Computed values

tetragonal Mg2TiCo5B2 (space group P4/mbm) / DFT-r2SCAN / total magnetic moment per formula unit 0.00 μB
tetragonal TiNbCo4Al2 (space group P4/mmm) / rSCAN (remark: another spin order may be lower) / total magnetic moment per formula unit 3.00 μB
trigonal Sr2Ti6N9 (space group P-31m) / DFT-r2SCAN / total magnetic moment per formula unit 0.00 μB
rhombohedral Sr3Fe2O8 (space group R-3m) / DFT-r2SCAN / total magnetic moment per formula unit 0.00 μB
orthorhombic Y4ZrSi (space group Cmcm) / DFT-r2SCAN (remark: the magnetic order is undecided) / total magnetic moment per formula unit 1.12 μB
Cs2TiS3 (space group Cmcm) / DFT-PBEsol / total magnetic moment per formula unit 0.00 μB
Ti4C3 (space group C2/m) / r2SCAN+rVV10 / total magnetic moment per formula unit 0.00 μB
LaNiSn (space group P-6m2) / DFT-r2SCAN / total magnetic moment per formula unit 0.00 μB
cubic Na2Sn2(SO4)3 (space group I213) / DFT-PBEsol / total magnetic moment per formula unit 0.00 μB
rhombohedral Zr4Mo3Re3Tc2 (space group R-3m) / DFT-r2SCAN / total magnetic moment per formula unit 0.00 μB
Cs2Sn5Xe3S10 (space group P-1) / DFT-r2SCAN / total magnetic moment per formula unit 0.00 μB
orthorhombic ZnAlAsS (space group Pca21) / DFT-HSE06 / total magnetic moment per formula unit 0.00 μB
tetragonal TlPS4 (space group I-4) / r2SCAN+rVV10 / total magnetic moment per formula unit 0.00 μB
cubic ScTiRuFe (space group F-43m) / rSCAN (remark: doubtful; another spin order may be lower) / total magnetic moment per formula unit 0.66 μB
trigonal BeSnBi2 (space group P3m1) / r2SCAN+rVV10 / total magnetic moment per formula unit 0.00 μB
trigonal Ba3Fe2GeO9 (space group P-3m1) / HLE17 (remark: another spin order may be lower) / total magnetic moment per formula unit 8.70 μB
BeGa2Se4 (space group Pmn21) / r2SCAN+rVV10 / total magnetic moment per formula unit 0.00 μB
triclinic V2Ti2O7 (space group P-1) / HSEsol (remark: other calculations of this phase find no net moment) / total magnetic moment per formula unit 4.00 μB
triclinic Na2NiIO6 (space group P1) / r2SCAN+U (remark: the magnetic order is undecided) / total magnetic moment per formula unit 1.0 μB
tetragonal Hf2Fe2In (space group P4/mbm) / DFT (LDA) / total magnetic moment per formula unit 2.48 μB
tetragonal LaMg2Si2 (space group P4/mmm) / DFT-r2SCAN / total magnetic moment per formula unit 0.00 μB
cubic NiRh2Se4 (space group Fd-3m) / DFT-r2SCAN / total magnetic moment per formula unit 0.00 μB
Mn2RuGe (space group F-43m) / vdW-DF (remark: doubtful; other calculations of this phase find no net moment) / total magnetic moment per formula unit 2.02 μB
inverse Heusler Mn2CoGa (space group F-43m) / DFT-r2SCAN (remark: doubtful: the run may have ended in a false, metastable or unconverged electronic or spin state) / total magnetic moment per formula unit 8.0 μB